First-principles data

tetragonal CaO4Y2 (I-42d) was studied in derived from the RPA on formation and cohesion (on r²SCAN's orbitals), where its random-phase approximation (RPA) formation energy E_f normalized per O atom equals -6.33 eV.